Calculated properties

According to r²SCAN, Hf5Ge3B (space group P63/mcm) has an electrons per atom (filled shells, B 2p) of 2.5 and a band centre from the Fermi level (filled shells, B 2p) of -2.55 eV.

At the r2SCAN+rVV10 with HSE06 band edges level, a MgAu(110) contact to B(10-11) (remark: this method failed a lab check: a barrier's change between two metals on one substrate) shows an electron barrier of 1.68 eV and a hole barrier of 0.38 eV.

According to r2SCAN with HSE06 band edges, La(Ca) in VCa2O4Cl (space group Pbcm) (defect at 4d (0.36, 0.53, 0.25), synthesis conditions under which it forms most readily) (remark: further charges may be stable) has a formation energy with Fermi level at valence band top (charge +1) of -3.25 eV.

According to r2SCAN+rVV10, TiTeO3F2 (space group P21/m) has a volume of 13.7 Å³ per atom.

At the HSE06, as a correction to r2SCAN+rVV10 level, the (0001) surface of CsDyS2 (space group P63/mmc) (remark: 4f levels left out) shows a surface ionisation energy by HSE06 of 2.36 eV and a surface electron affinity by HSE06 at the most stable face of -0.71 eV.

At the r²SCAN level, CuPt-ordered Ga0.5Al0.5As shows a magnetic moment of 0.00 μB per atom.

At the r2SCAN+rVV10 level, La6GeSe5 (space group C2/m) shows an interband ε2 (0.5 eV) of 8.4, an interband ε2 (0.75 eV) of 2.2, an interband ε2 (1 eV) of 1.2, an interband ε2 (1.25 eV) of 0.91, an interband ε2 (1.5 eV) of 1.2 and an interband ε2 (2 eV) of 5.2.

According to r²SCAN, Zn3AuCa3 (space group C2/m) has an absorption of a small sphere in water (400 to 700 nm) of 32 μm²/μm³ and an absorption of a small sphere in water (700 to 1350 nm) of 4.3 μm²/μm³.

According to r2SCAN+rVV10, Ir(001) deposited on MoO3(100) (molybdite type) (remark: this method failed a lab check: a work of adhesion's change between two substrates) has a work of separation of 0.990 J/m², a work of adhesion (at most twice the metal's surface energy) of 0.991 J/m² and a contact angle of 136 degrees.

At the HSE level, Ga2ScY3Se6 (space group Cm) shows a calculated band gap of 0.00 eV.

According to r²SCAN, Tb4Zn5Ge6 (space group Cmc21) has an electrons per atom (filled shells, Tb 5d) of 2.3, a band centre from the Fermi level (filled shells, Tb 5d) of -2.95 eV, an electrons per atom (filled shells, Zn 3d) of 9.9, a band centre from the Fermi level (filled shells, Zn 3d) of -8.08 eV, an electrons per atom (filled shells, Ge 4s) of 1.5 and a band centre from the Fermi level (filled shells, Ge 4s) of -8.97 eV.

At the r2SCAN+rVV10 with HSE06 band edges level, H(i) in hexagonal CdCsBr3 shows a zero phonon line (hole capture at charge -1) of 2.14 eV, a relaxation energy (hole capture at charge -1) of 1.32 eV, a mean phonon energy (hole capture at charge -1) of 29 meV, a lower bound on the Huang Rhys factor (hole capture at charge -1) of 45.1, a classical barrier to nonradiative capture (hole capture at charge -1) of 0.13 eV and an emission peak if radiative (hole capture at charge -1) of 0.83 eV.